According to r²SCAN, of the electrons alone, at long wavelengths, lithium tetrasilicate (R-3, no. 148) has a Δn of 0.028 and a refractive index n of 1.471.

According to r²SCAN, of the electrons alone, at long wavelengths, InGaSe2 (Pmn21) has a Δn of 0.650 and a refractive index n of 3.190.

At the r²SCAN, of the electrons alone, at long wavelengths level, Rb2MgGeCl6 (R-3) shows a Δn of 0.007 and a refractive index n of 1.803.

According to r²SCAN, of the electrons alone, at long wavelengths, Rb2CdCl2F2 (I4/mmm) has a Δn of 0.051 and a refractive index n of 1.594.

According to r²SCAN, of the electrons alone, at long wavelengths, lithium tetrafluoroborate (I-4, no. 82) has a Δn of 0.003 and a refractive index n of 1.272.

At the r²SCAN, of the electrons alone level, α-zirconium nitride chloride shows a Δn of 0.546 and a refractive index n of 2.217.

At the r²SCAN, of the electrons alone, at long wavelengths level, Ba<sub>2</sub>ZnSb<sub>2</sub> (Ibam, no. 72) shows a Δn of 0.359 and a refractive index n of 3.187.

According to r²SCAN, of the electrons alone, at long wavelengths, NaGe<sub>3</sub>P<sub>3</sub> (Pmc2<sub>1</sub>, no. 26) has a Δn of 0.557 and a refractive index n of 2.936.

According to r²SCAN, of the electrons alone, LuBi<sub>2</sub>O<sub>4</sub>Br (P4/mmm, no. 123) has a Δn of 0.143 and a refractive index n of 2.335.

At the r²SCAN, of the electrons alone level, Pt2TeCl2 (Ibam) shows a Δn of 1.165 and a refractive index n of 2.741.

At the r²SCAN, of the electrons alone, at long wavelengths level, Na2AgSb (Cmcm) shows a Δn of 0.897 and a refractive index n of 3.222.

According to r²SCAN, of the electrons alone, at long wavelengths, NaGeBO<sub>4</sub> (R3c, no. 161) has a Δn of 0.010 and a refractive index n of 1.548.